DFT results

- cubic BeSe(110) on top of spinel ZnRh$_{2}$O$_{4}$(110): r2SCAN+rVV10 W$_{sep}$ 1.98 J m-2, minimum distance across the interface d$_{min}$ 1.50 angstrom, interface dipole Δ 0.0490 eV
- α2-Ti$_{3}$Al(0001) on top of rhombohedral CrI$_{3}$(0001): r2SCAN+rVV10 (remark: this method failed a lab check: work of separation) W$_{sep}$ 1.71 J m-2
- TiSi$_{2}$(021) (Cmcm) on top of c-BN(110): r2SCAN+rVV10 (remark: this method failed a lab check: work of separation) W$_{sep}$ 1.12 J m-2
- F-43m AlP(110) on Cmc21 ZrGeTe4(010), fit 2: r2SCAN+rVV10 W$_{sep}$ 0.190 J m-2, minimum distance across the interface d$_{min}$ 2.55 angstrom, interface dipole Δ 0.156 eV
- cubic SrN$_{2}$O$_{6}$(110) on top of cubic CsBr(110): r2SCAN+rVV10 W$_{sep}$ 0.337 J m-2, minimum distance across the interface d$_{min}$ 3.07 angstrom, interface dipole Δ 0.901 eV
- tetragonal ZnSnP$_{2}$(100) on top of PbFCl-type LaSF(001): r2SCAN+rVV10 W$_{sep}$ 0.516 J m-2, minimum distance across the interface d$_{min}$ 3.06 angstrom, interface dipole Δ -0.284 eV
- P63/mmc Ru(10-10) on Cmcm Sr3Sn2O7(100): r2SCAN+rVV10 (remark: this method failed a lab check: work of separation) W$_{sep}$ 1.72 J m-2
- I4/m Ga2Te5(100) on P-6m2 InSe(0001): r2SCAN+rVV10 W$_{sep}$ 0.18 J m-2, minimum distance across the interface d$_{min}$ 3.66 angstrom, interface dipole Δ -0.07 eV